Calculated properties

r2SCAN run on Mg2MnSc3S8 (space group C2/m) finished: bulk modulus = 74 GPa
r2SCAN+rVV10 run on PbAlO(BO3) (space group Pnma) finished: bulk modulus = 93 GPa
r2SCAN run on Ti3NiZn2 (space group P4mm) finished: bulk modulus = 134 GPa
r2SCAN+rVV10 run on AlGeSe3 (space group R-3) finished: bulk modulus = 37 GPa
r2SCAN+U run on elpasolite-type K2LiFeF6 (space group Fm-3m) finished: bulk modulus = 55 GPa
PET-OMAD-S (machine-learned potential) run on HgGa4P4S (space group R3m) finished: bulk modulus = 75 GPa
r2SCAN run on Sr3Ga2O6 (space group R-3) finished: bulk modulus = 98 GPa
r2SCAN run on HoMn2 (space group Fd-3m) finished: bulk modulus = 57 GPa
PBEsol run on Zn6ZrO8 (space group Fm-3m) finished: bulk modulus = 149 GPa
r2SCAN+U run on Zn2Ni3SbO8 (space group R-3m) finished: bulk modulus = 173 GPa
r2SCAN run on Ba2Ca2Zn3As3F5 (space group P4/nmm) finished: bulk modulus = 64 GPa
r2SCAN run on Fe2RhPt (space group P4/mmm) finished: bulk modulus = 215 GPa
r2SCAN run on Mg2Pd3In3 (space group R-3m) finished: bulk modulus = 90 GPa
r2SCAN run on Ag5Bi (space group Cmmm) finished: bulk modulus = 85 GPa
r2SCAN run on La2AuAl6Ge4 (space group R-3m) finished: bulk modulus = 83 GPa
r2SCAN run on La3Mg7Cu4 (space group C2/m) finished: bulk modulus = 49 GPa